Computed values

Co1 Fe1 Ga2 (I4/mmm); DFT (r2SCAN); electrons per atom (filled shells, Fe 3d) 6.9; band centre from the Fermi level (filled shells, Fe 3d) -2.61 eV; electrons per atom (filled shells, Co 3d) 8.0; band centre from the Fermi level (filled shells, Co 3d) -1.91 eV; electrons per atom (filled shells, Ga 4s) 1.1; band centre from the Fermi level (filled shells, Ga 4s) -7.90 eV
H1 Se1 Y1 (P-6m2); DFT (r2SCAN); calculated band gap 2.07 eV
Ba1 In6 Pd1 (P4/mmm); DFT (r2SCAN); unscreened plasma energy of free electrons 5.14 eV; least unscreened plasma energy over polarisations 3.45 eV; lowest plasmon 11.01 eV; plasmonic quality −ε1/ε2 at 633 nm 0.11; sunlight absorbed by an opaque piece 36 %; daylight through a 10 nm film 20 %
Ga6 Y1 Zn1 (Cmmm); DFT (r2SCAN); formation energy -0.16 eV/atom
Ir1 P1 Zr1 (Pnma); DFT (r2SCAN); shear modulus 110 GPa; Young's modulus 284 GPa; Poisson ratio 0.30; density 11.3 g/cm³; hydrostatic bulk modulus 232 GPa; universal anisotropy index 0.26
Mo1 O6 Ta1 Ti1 (P-31c); r2SCAN+U; bulk modulus 185 GPa
Ba3 Bi2 (P-3m1); DFT (LDA); volume 43.4 Å³/atom
Co1 F6 Ru1 (P1); hybrid DFT (HSE06); calculated band gap 2.48 eV